First-principles data

| Formula | Symmetry | Functional | Result |
|---|---|---|---|
| Pu₂BrF₄ | No. 166 | r²SCAN | cell volume per atom 17 A^3/atom |
| Fe6Co | C2/m | r²SCAN | volumetric mass density 8.07 g/cm³ |